Simulation summary

| compound | symmetry | system | theory | binding energy of a single interstitial H atom [eV] | volume change on inserting one H atom [Å³] | H-induced change in net cell magnetic moment (one atom added) [Bohr magnetons] |
|---|---|---|---|---|---|---|
| monoclinic Hf₆C₅ | No. 12 | H interstitial defect | r2SCAN | 0.73 | -0.1 | 0.00 |